Simulation summary

## Zr4Ta3 (I4/mmm)
r2SCAN results
L* value: 77
a* coordinate in CIELAB color space: 6
CIE 1976 b* coordinate: 8
CIELAB chroma C*: 10